Calculated properties

Calculations on a titanium interstitial in TiLa2O5 in Pnma (optimal growth conditions for forming the defect) with r²SCAN with HSE06 band edges (remark: further charges may be stable) yield a formation energy with Fermi level at valence band top (charge +4) of -11.89 eV, a formation energy with Fermi level at valence band top (charge +3) of -8.89 eV, a formation energy with Fermi level at valence band top (charge +2) of -5.66 eV and a formation energy with Fermi level at valence band top (charge +1) of -1.68 eV.
Calculations on C26H32Cl2N4NiO2 in P-1 with r²SCAN+rVV10 yield a mean electron effective mass of 28.00 m_e.
With DFT-LDA, we obtain for Ag2CuAsTe4 in I-4 (-1% biaxial strain in the (110) plane) a volume of 28.4 Å³/atom.
With r²SCAN + SOC, we obtain for CuNi3 in P-6m2 a spin magnetisation of 0.51 T.
With r²SCAN+rVV10, we obtain for C11H13BrO in P21 a distance to the next valence band of 0.00 eV.
Calculations on BiSc2Se in R-3m with the Boltzmann equation for a metal (on r²SCAN's electron-phonon coupling, with PBEsol's spin-orbit correction) yield a mean free path of electrons at 300 K in r2SCAN, with any correction for spin-orbit coupling of 3.8 nm, a phonon-limited resistivity at 300 K in r2SCAN, with any correction for spin-orbit coupling of 48.54 μΩ cm, a resistivity at 300 K of a square wire 8 nm wide in r2SCAN, with any correction for spin-orbit coupling of 60.4 μΩ cm, a Drude lifetime of the electrons at 300 K in r2SCAN, with any correction for spin-orbit coupling of 7.9 fs, a ratio of the highest to the lowest resistivity by direction of 1.66 and a phonon-limited resistivity at 300 K along the best direction of 42.13 μΩ cm.
Calculations on Ca2Co2N3 in C2/m (at 5 GPa) with MVS yield a density of states within about 0.2 eV of the Fermi level of 0.493 states/eV per atom, a spin polarisation near the Fermi level of 1.08 % and a largest spin moment on one atom of 1.799 μB.
With r2SCAN meta-GGA, we obtain for M'-YTaO4 in P2/c a net magnetic moment of 0.00 μB/atom.